| formula | symmetry | method | remark | result |
|---|---|---|---|---|
| Cu2SiTe3 | Cc | r2SCANh | - | volume of the conventional unit cell 622.6 Å³; number of atoms in the cell 24 |
| YCuIn | P-62m | r2SCAN | - | unit cell volume (9 atoms) 188.3 Å³ |
| AuEuSi | P-6m2 | r2SCAN | - | unit cell volume 69.03 Å³; number of formula units Z 1 |
| HgAg2GeF8 | P2/m | r2SCAN | - | unit cell volume 184.0 Å³; number of atoms in the cell 12; volume per atom 15.33 Å³ |
| Zr3Sc2C4 | C2/m | r2SCAN | - | unit-cell volume (Z = 2) 262.3 Å³ |
| 6R-PbI2 | - | rev-vdW-DF2 | - | volume of the conventional unit cell (hexagonal axes) 384.8 Å³; number of formula units Z 3 |
| Pt2LuLa | Amm2 | r2SCAN+SOC | - | volume of the conventional unit cell 183.3 Å³; number of atoms in the cell 8 |
| Ge2N2O | Cmc21 | PBEsol | - | unit cell volume 276.9 Å³; number of formula units Z 4 |
| Y2AgSn | Fm-3m | rev-vdW-DF2 | - | unit-cell volume 402.6 Å³; number of formula units Z 4 |
| ilmenite CdTiO3 | R-3 | r2SCAN | - | volume of the conventional unit cell (hexagonal axes) 357.5 Å³; number of atoms in the cell 30 |
| ZnS | Cmc21 | LDA | - | volume of the conventional unit cell (8 atoms) 149.7 Å³ |
| Ga2Sr | P6/mmm | r2SCAN | - | unit-cell volume 77.09 Å³; number of atoms in the cell 3; volume per atom 25.70 Å³ |
| Hg2Cd4S3Se3 | P3m1 | r2SCAN | - | unit cell volume 328.7 Å³; number of atoms in the cell 12; volume per atom 27.39 Å³ |
| Ca2Cl3Br | P3m1 | PBE+D3(BJ) | - | unit-cell volume 171.5 Å³; number of formula units Z 1 |
| Ir4SrBaGe4 | Cmmm | HISS | - | cell volume 393.5 Å³; number of atoms in the cell 20 |
| AlAgBaGe2 | I-4m2 | PET-OMAD-S (machine-learned potential) | - | unit cell volume 219.4 Å³; number of atoms in the cell 10 |
| Pb4Br5Cl3 | Pm | r2SCAN+rVV10 | - | volume of the conventional unit cell 334.6 Å³; number of atoms in the cell 12 |
| In2Co | I4/mcm | r2SCAN | doubtful | volume of the unit cell 230.2 Å³; number of atoms in the cell 12 |
| CuNb3 | Pm-3n | r2SCAN | - | cell volume V 132.7 Å³; number of atoms in the cell 8 |
| CdBa | Pm-3m | PBE | - | cell volume 77.30 Å³; number of formula units Z 1 |
| Pt2PdGa | P4/mmm | HSE06 | - | cell volume 59.19 Å³; number of formula units Z 1 |
| Sn2CdS3 | I4/mmm | rev-vdW-DF2 | - | volume of the conventional unit cell 281.2 Å³; number of formula units Z 2; volume per atom 23.43 Å³ |
| SnPb6Te7 | R-3m | PBEsol | - | unit cell volume (hexagonal axes, Z = 3) 1390 Å³; volume per atom 33.09 Å³ |
| EuBaF4 | P21/m | r2SCAN | - | unit cell volume 195.0 Å³; number of formula units Z 2 |